{"compound": "strontium carbide (Sr2C3)", "space_group": "C2/m, #12", "method": "the learned potential PET-MAD, at its own relaxed structure and not DFT's", "volume in a learned potential, at its own relaxed structure [Å³ per atom]": 17.24, "formation energy in a learned potential, at its own relaxed structures [eV per atom]": -0.174, "energy above rivals in a learned potential, at its own relaxed structures [meV per atom]": 11}
{"compound": "La2C2O7", "space_group": "P1, #1", "method": "the learned potential PET-MAD, at its own relaxed structure and not DFT's", "volume in a learned potential, at its own relaxed structure [Å³ per atom]": 13.42, "formation energy in a learned potential, at its own relaxed structures [eV per atom]": -2.612, "energy above rivals in a learned potential, at its own relaxed structures [meV per atom]": 63}